Computed values

According to DFT-r2SCAN, La2Pd6Ge3 (space group P-62m) has a free-carrier plasma energy without interband screening of 3.14 eV, an energy of the lowest-lying plasmon of 12.13 eV, a solar absorptance of an opaque sample of 44 %, a T_lum (film thickness 10 nm) of 23 %, a spectral extent of optical hyperbolicity of 0.00 eV and an average interband ε₂ between 800 and 2500 nm of 33. According to DFT-r2SCAN, Na3Sr(BO3)2 (space group P-3m1) has a free-carrier plasma energy without interband screening of 1.23 eV, a minimum unscreened plasma energy over polarizations of 0.24 eV, an energy of the lowest-lying plasmon of 0.75 eV, an interband absorption edge of 1.05 eV, a spectral width of the transmission window above the plasmon of 0.30 eV and a solar absorptance of an opaque sample of 90 %. According to DFT-r2SCAN, Ca3MgZn4 (space group P4/mmm) has a free-carrier plasma energy without interband screening of 5.84 eV, a minimum unscreened plasma energy over polarizations of 5.41 eV, an energy of the lowest-lying plasmon of 11.36 eV, a negative of the ratio of the real to the imaginary part of the permittivity at 633 nm of 0.86, a solar absorptance of an opaque sample of 24 % and a T_lum (film thickness 10 nm) of 37 %. At the DFT-r2SCAN level, Ca2Ni3RhGa4 (space group P-4m2) shows a free-carrier plasma energy without interband screening of 4.37 eV, a minimum unscreened plasma energy over polarizations of 3.71 eV, an energy of the lowest-lying plasmon of 13.50 eV, a negative of the ratio of the real to the imaginary part of the permittivity at 633 nm of 0.68, a solar absorptance of an opaque sample of 33 % and a T_lum (film thickness 10 nm) of 31 %. At the DFT-r2SCAN level, WFe2Be (space group Fm-3m) shows a free-carrier plasma energy without interband screening of 3.22 eV, an energy of the lowest-lying plasmon of 17.81 eV, a solar absorptance of an opaque sample of 43 %, a T_lum (film thickness 10 nm) of 18 % and an average interband ε₂ between 800 and 2500 nm of 36. At the DFT-r2SCAN level, La3YSn12 (space group P4/mmm) shows a free-carrier plasma energy without interband screening of 6.59 eV, a minimum unscreened plasma energy over polarizations of 6.50 eV, an energy of the lowest-lying plasmon of 13.53 eV, a negative of the ratio of the real to the imaginary part of the permittivity at 633 nm of 0.67, a solar absorptance of an opaque sample of 25 % and a T_lum (film thickness 10 nm) of 18 %. According to DFT-r2SCAN, ScAu4Zn3 (space group P4/mmm) has a free-carrier plasma energy without interband screening of 6.81 eV, a minimum unscreened plasma energy over polarizations of 6.64 eV, an energy of the lowest-lying plasmon of 11.70 eV, a negative of the ratio of the real to the imaginary part of the permittivity at 633 nm of 0.70, a solar absorptance of an opaque sample of 27 % and a T_lum (film thickness 10 nm) of 28 %. According to DFT-r2SCAN, Ba2Pt4InSn (space group P-3m1) has a free-carrier plasma energy without interband screening of 4.78 eV, a minimum unscreened plasma energy over polarizations of 1.02 eV, an energy of the lowest-lying plasmon of 10.64 eV, a negative of the ratio of the real to the imaginary part of the permittivity at 633 nm of 0.52, a solar absorptance of an opaque sample of 41 % and a T_lum (film thickness 10 nm) of 50 %.